[HSE06 + SOC] tetragonal Ca1 O6 Sr2 W1 (space group I4/m), conduction electrons: Seebeck coefficient (1e+18 cm⁻³ doping, 600 K) = -700 μV/K, Seebeck coefficient (1e+19 cm⁻³ doping, 600 K) = -502 μV/K, Seebeck coefficient (1e+20 cm⁻³ doping, 600 K) = -307 μV/K, Seebeck coefficient (1e+21 cm⁻³ doping, 600 K) = -137 μV/K
[r2SCAN + SOC] BaCO3 (space group R3m), holes: Seebeck coefficient (1e+18 cm⁻³ doping, 600 K) = 743 μV/K, Seebeck coefficient (1e+19 cm⁻³ doping, 600 K) = 545 μV/K, Seebeck coefficient (1e+20 cm⁻³ doping, 600 K) = 348 μV/K, Seebeck coefficient (1e+21 cm⁻³ doping, 600 K) = 166 μV/K
[r2SCAN + SOC] tetragonal Ca1 F4 La2 S2 (space group I4/mmm), mobile holes (h⁺): Seebeck coefficient (1e+18 cm⁻³ doping, 600 K) = 684 μV/K, Seebeck coefficient (1e+19 cm⁻³ doping, 600 K) = 486 μV/K, Seebeck coefficient (1e+20 cm⁻³ doping, 600 K) = 297 μV/K, Seebeck coefficient (1e+21 cm⁻³ doping, 600 K) = 155 μV/K
[HSE06 + SOC] InGeO3 (space group P-31m), electrons: Seebeck coefficient (1e+18 cm⁻³ doping, 600 K) = -413 μV/K, Seebeck coefficient (1e+19 cm⁻³ doping, 600 K) = -222 μV/K, Seebeck coefficient (1e+20 cm⁻³ doping, 600 K) = -75 μV/K